Computed values

rock-salt InP (space group Fm-3m)
functional: GGA-PBEsol
volume of the conventional unit cell: 162.7 Å³
number of atoms in the cell: 8

tetragonal Pd2YSi2 (space group I4/mmm)
functional: LAK
volume of the conventional unit cell: 174.9 Å³
number of atoms in the cell: 10

rhombohedral PdZnLa2O6 (space group R-3)
functional: GGA-PBEsol
volume of the conventional unit cell (hexagonal axes, Z = 3): 364.5 Å³

cubic AlRu2W (space group Fm-3m)
functional: GGA-PBE
volume of the conventional unit cell: 231.5 Å³
number of atoms in the cell: 16

hexagonal close-packed Re
functional: BEEF-vdW
volume of the conventional unit cell: 29.96 Å³
number of atoms in the cell: 2

monoclinic Al2ZnTe4 (space group C2/m)
functional: r2SCAN+rVV10
volume of the conventional unit cell (28 atoms): 894.0 Å³
volume per atom: 31.93 Å³

cubic VHfF6 (space group Fm-3m)
functional: DFT-LDA
volume of the conventional unit cell: 503.9 Å³
number of formula units Z: 4
volume per atom: 15.75 Å³

Tl2ThPuSe4 (space group P2/m)
functional: r2SCAN+rVV10
volume of the conventional unit cell: 243.0 Å³
number of atoms in the cell: 8

PdTe2 (space group P-3m1)
functional: BEEF-vdW
volume of the conventional unit cell (3 atoms): 78.51 Å³

LaRe2P2 (space group I4/mmm)
functional: GGA-PBE
volume of the conventional unit cell: 180.7 Å³
number of atoms in the cell: 10

monoclinic Ta12Na5N20 (space group C2/m)
functional: r²SCAN
volume of the conventional unit cell (Z = 2): 875.4 Å³

rhombohedral AgIr2LiO6 (space group R3)
functional: GGA-PBEsol
volume of the conventional unit cell (hexagonal axes): 316.8 Å³
number of formula units Z: 3
volume per atom: 10.56 Å³

Sr2TiNbO6 (space group P4/mmm)
functional: SevenNet-0 (machine-learned potential)
volume of the conventional unit cell (Z = 1): 130.2 Å³

SrO (space group P63/mmc)
functional: r²SCAN
volume of the conventional unit cell: 68.18 Å³
number of formula units Z: 2

cubic Ti3HfSe8 (space group P-43m)
functional: GGA-PBEsol
volume of the conventional unit cell: 253.1 Å³
number of formula units Z: 1

chalcopyrite InCuSe2
functional: r²SCAN
volume of the conventional unit cell: 393.0 Å³
number of formula units Z: 4

trigonal Sn2Ir2Al (space group P-3m1)
functional: HSE
volume of the conventional unit cell (Z = 1): 89.64 Å³

tetragonal Al3RhNi2 (space group P4/mmm)
functional: r²SCAN
volume of the conventional unit cell (6 atoms): 73.58 Å³

cubic BiSnSrNaO6 (space group F-43m)
functional: r²SCAN
volume of the conventional unit cell: 549.7 Å³
number of atoms in the cell: 40

monoclinic WScN3 (space group P21/m)
functional: HSE
volume of the conventional unit cell (10 atoms): 138.8 Å³
volume per atom: 13.88 Å³

rhombohedral InBP2 (space group R3m)
functional: GGA-PBEsol
volume of the conventional unit cell (hexagonal axes): 214.4 Å³
number of formula units Z: 3
volume per atom: 17.86 Å³

triclinic Ga2AuAgTe8 (space group P-1)
functional: GGA-PBEsol
volume of the conventional unit cell: 311.2 Å³
number of formula units Z: 1

Mo2InC (space group R3m)
functional: r²SCAN
volume of the conventional unit cell (hexagonal axes, Z = 3): 174.5 Å³

Ga2Al2P3As (space group Cmm2)
functional: r²SCAN
volume of the conventional unit cell: 335.2 Å³
number of formula units Z: 2